Calculated properties

cubic Laves phase Ir<sub>2</sub>Sc(111) surface, a half-occupied layer of Ir termination above Sc by DFT-r2SCAN → surface energy per unit area 2.30 J/m2
Ge<sub>2</sub>O<sub>10</sub>PtSi<sub>2</sub>Sr(110) surface [P-42<sub>1</sub>c, #114] by DFT-r2SCAN (remark: may be polar) → surface energy per unit area 1.38 J/m2
CdSe<sub>2</sub>Te<sub>3</sub>Zn<sub>4</sub>(010) surface [Cm, #8], 6.3 Å film by r2SCAN+D3(BJ)-ATM+SOC (remark: doubtful: it includes the strain energy of another functional's geometry) → surface energy per unit area 0.45 J/m2
half-Heusler NiSbY(110) surface, no spin by DFT-r2SCAN → surface energy per unit area 1.36 J/m2
LaZn5 [P6/mmm], (10-11) surface, ending in half a plane of Zn over Zn and LaZn2 by DFT-r2SCAN → surface energy per unit area 1.21 J/m2
potassium hexachlorostannate(011) surface [P2<sub>1</sub>/c, #14], KCl termination above 4 Cl by r2SCAN+rVV10 → surface energy per unit area 0.16 J/m2
ordered Mg<sub>0.75</sub>Zn<sub>0.25</sub>Te(100) surface [P-43m, #215] by r2SCAN+rVV10 → surface energy per unit area 0.62 J/m2
Hg<sub>3</sub>MgSeTe<sub>3</sub>(11-20) surface [R3m, #160], 6.8 Å film by PET-OMAD-S (machine-learned potential) → surface energy per unit area 0.22 J/m2